Simulation summary

## Ni2TiIn (space group Fm-3m)
rev-vdW-DF2 results
total magnetic moment per atom: 0.00 μ_B/atom

## Ga<sub>2</sub>Ca<sub>3</sub>As<sub>4</sub> (space group Pnnm, orthorhombic)
r2SCAN results
E<sub>hull</sub>: 0.0 meV per atom
E<sub>coh</sub> per atom: 3.64 eV/atom
theoretical density: 4.31 g/cm3

## BeK<sub>4</sub>As<sub>2</sub> (space group R-3m, rhombohedral)
r2SCAN+rVV10 and r2SCAN results
Frohlich constant for electrons: 1.53
electron polaron binding energy: 30 meV
m*<sub>pol</sub> (electron): 0.38 m0
Fröhlich electron-phonon coupling parameter for holes: 6.75
effective longitudinal optical phonon frequency: 19 meV

## CrNiCuO<sub>4</sub> (space group Imma, orthorhombic)
HSE06 results
computed bandgap E<sub>g</sub> for a single spin orientation: 4.22 eV

## InGaZnO4 (space group P2/m), Li on Zn's site next to N on O's site, an ordered alloy
PBE0 results
E<sub>b</sub> for Li<sub>Zn</sub><sup>-</sup> + N<sub>O</sub><sup>0</sup> ⇌ (Li<sub>Zn</sub>-N<sub>O</sub>)<sup>-</sup> (positive if bound): 0.05 eV
E<sub>b</sub> for Li<sub>Zn</sub><sup>-</sup> + N<sub>O</sub><sup>-</sup> ⇌ (Li<sub>Zn</sub>-N<sub>O</sub>)<sup>2-</sup> (positive if bound): -0.70 eV

## TiAlN<sub>2</sub> (space group P4/mmm, tetragonal), at a temperature of 600 K
r2SCAN results
remark: metallic, and in good metals electrons carry most of the heat; by r2SCAN, their part is 55 W/(m K) at 300 K; the lattice part leaves out scattering by electrons, so may be too high
phonon thermal conductivity: 11 W m⁻¹ K⁻¹
isotopically pure lattice thermal conductivity: 12 W m⁻¹ K⁻¹
lattice thermal conductivity at a grain size of 100 nm: 8.6 W m⁻¹ K⁻¹
lattice thermal diffusivity: 2.7 mm²/s
ρc_v: 4.18 MJ/(m³ K)
specific-heat-weighted anharmonic phonon linewidth in percent of frequency: 3.5

## AgDy3GeS7 (space group P63), dysprosium-on-silver antisite
HSE06 results
remark: further charges may be stable; 4f levels left out
(0/2+) thermodynamic transition level above the valence band edge: 2.33 eV
(0/2+) thermodynamic transition level below the conduction band edge: 0.59 eV

## WSc<sub>2</sub>O<sub>6</sub> (space group P4<sub>2</sub>/mnm, tetragonal), substitutional Mn impurity at the Sc site
r2SCAN with HSE06 band edges results
remark: further charges may be stable
(2+/3+) thermodynamic transition level above the valence band edge: 0.39 eV
(2+/3+) thermodynamic transition level below the conduction band edge: 3.54 eV
(+/2+) thermodynamic transition level above the valence band edge: 0.48 eV
(+/2+) thermodynamic transition level below the conduction band edge: 3.45 eV
(0/+) thermodynamic transition level above the valence band edge: 1.88 eV
(0/+) thermodynamic transition level below the conduction band edge: 2.05 eV

## CuNi<sub>4</sub>Ge (space group C2/m, monoclinic)
r2SCAN results
number of electrons in occupied 4p states per Ge atom: 3.2
occupied Ge 4p band centre relative to E<sub>F</sub>: -4.92 eV

## Nb<sub>2</sub>CoCa<sub>3</sub>O<sub>9</sub> (space group P2<sub>1</sub>/c, monoclinic)
r2SCAN+U results
shear modulus: 77.6 GPa
Young's modulus: 200 GPa
ν: 0.29
theoretical density: 4.71 g/cm3
bulk modulus of elasticity: 158 GPa
universal anisotropy index A^U: 0.08

## TiTaCu2 (space group P2/m)
HSE06 results
electronic density of states near the Fermi level (within about 0.2 eV): 0.587 states/eV per atom
avg. Fermi velocity v<sub>F</sub>: 4.783 10⁵ m/s

## RuGe<sub>2</sub> (space group C2/m, monoclinic), uniaxial [100] strain of -1%
PET-MAD-S 1.6 (machine-learned potential) results
V/N: 15.5 Å3/atom

## MnH2Te2 (space group C2/m)
r2SCAN+rVV10 results
Mn-projected spin moment magnitude from a calculation with spin-orbit coupling: 3.54 μ_B
Te-projected spin moment magnitude from a calculation with spin-orbit coupling: 0.18 μ_B
total spin magnetization with SOC: 3.09 μB per formula unit

## cesium tetrachlorocuprate (Cs<sub>2</sub>CuCl<sub>4</sub>) (space group Pnma, orthorhombic)
rev-vdW-DF2 results
second-order elastic constant C<sub>33</sub>: 26.5 GPa
second-order elastic constant C<sub>44</sub>: 1.7 GPa
second-order elastic constant C<sub>66</sub>: 3.9 GPa

## Al<sub>11</sub>CoMg<sub>17</sub> (space group Cm, monoclinic)
r2SCAN results
V/N: 19.2 Å3/atom

## Ba<sub>6</sub>Se<sub>5</sub>S (space group C2/m, monoclinic)
r2SCAN+rVV10 results
mean atoms-in-molecules (AIM) basin volume for Ba: 28.4 Å³
mean atoms-in-molecules (AIM) basin volume for Se: 43.3 Å³
mean atoms-in-molecules (AIM) basin volume for S: 39.2 Å³

## Hf<sub>2</sub>S<sub>3</sub> (space group Cc, monoclinic)
r2SCAN results
V/N: 19.9 Å3/atom

## Pd<sub>5</sub>GeP (space group P4/mmm, tetragonal)
r2SCAN results
CIE 1976 lightness: 82
redness (a*): -1
CIELAB b*: 3
chroma in the CIE L*a*b* colour space: 4

## BiIn<sub>2</sub>La (space group P4/mmm, tetragonal)
r2SCAN+rVV10 results
computed band gap including spin-orbit coupling: 0.00 eV

## BiAlNi<sub>2</sub>Hf<sub>2</sub> (space group I-42d, tetragonal)
r2SCAN results
high-frequency dielectric constant ε<sub>∞</sub>: 20.0
ε<sub>ion</sub>: 5.56
optical refractive index: 4.48
linear birefringence: 0.035
optical reflectivity at photon energies below E<sub>g</sub>: 0.403
electronic polarizability α<sub>e</sub>: 22.9 Å³ per formula unit

## CaY3Mn4O12 (space group Pm)
r2SCAN+U results
total magnetic moment per atom: 0.75 μ_B/atom

## Mg2Y2LuIn (space group P-3m1), +1.5% biaxial strain in the (0001) plane
PBEsol results
frequency of the lowest Γ-point optical mode (negative values denote imaginary frequencies): 73.00 cm⁻¹

## InAu<sub>2</sub>FeO<sub>6</sub> (space group C2/c, monoclinic)
r2SCAN+U results
m<sub>e</sub>* (DOS): 3.3 m0
conduction-band effective DOS at room temperature: 1.5e+20 per cm³
energy separation to the next conduction band of the same spin: 0.19 eV
hole effective mass: 2.0 m0
m*<sub>DOS</sub>,h: 3.5 m0
N<sub>V</sub> (300 K): 1.6e+20 per cm³

## Zn<sub>5</sub>Y (space group P6/mmm, hexagonal)
r2SCAN results
ΔE<sub>f</sub>: -0.34 eV/atom

## platinum(IV) sulfate (Pt(SO<sub>4</sub>)<sub>2</sub>) (space group C2/m, monoclinic)
r2SCAN+rVV10 results
vibrational free energy at 50 K: 96 meV per atom
vibrational free energy at 100 K: 95 meV per atom
vibrational free energy at 200 K: 86 meV per atom
vibrational free energy at 298 K: 72 meV per atom
vibrational free energy at 1000 K: -151 meV per atom

## c-BN(110) covered by Ta<sub>3</sub>B<sub>4</sub>
r2SCAN results
interfacial energy per unit area (γ<sub>int</sub>): 4.46 J/m2

## Pd2AuZn (space group I4/mmm)
r2SCAN results
shear modulus: 34.7 GPa
Young's modulus: 97.2 GPa
ν: 0.40
theoretical density: 13 g/cm3
bulk modulus of elasticity: 162 GPa
universal anisotropy index A^U: 2.8

## NiCo2Te4 (space group C2/m)
r2SCAN results
remark: metallic, and in good metals electrons carry most of the heat
bulk-to-shear modulus ratio: 1.70
longitudinal wave speed c<sub>L</sub>: 3.98 km s⁻¹
shear wave velocity: 2.29 km s⁻¹
Debye-averaged speed of sound: 2.54 km s⁻¹
Debye characteristic temperature: 278 K
minimal lattice thermal conductivity (k<sub>min</sub>): 0.64 W m⁻¹ K⁻¹

## In<sub>3</sub>Ba<sub>12</sub>O<sub>4</sub> (space group Im-3, cubic)
r2SCAN+rVV10 results
number of electrons in occupied 2p states per O atom: 5.3
occupied O 2p band centre relative to E<sub>F</sub>: -3.78 eV

## Ir<sub>2</sub>Ba<sub>3</sub>O<sub>9</sub> (space group R-3c, rhombohedral)
r2SCAN results
principal component of the electric field gradient at the barium site: 2.41 ×10²¹ V/m²
Ba quadrupolar asymmetry parameter η<sub>Q</sub>: 0.49
modulus of the barium nuclear quadrupole coupling e²Qq/h: 13.7 MHz
frequency of the uppermost Ba NQR line: 7.13 MHz

## WTeSe (space group P-6m2, hexagonal)
r2SCAN and r2SCAN+rVV10 results
wavenumber of the highest-lying longitudinal polar phonon: 297 cm⁻¹

## K<sub>3</sub>I<sub>2</sub>Br (space group Immm, orthorhombic)
HSE06 results
computed minimum direct band gap: 5.01 eV
computed band gap including spin-orbit coupling: 4.72 eV
computed direct band gap with SOC: 4.72 eV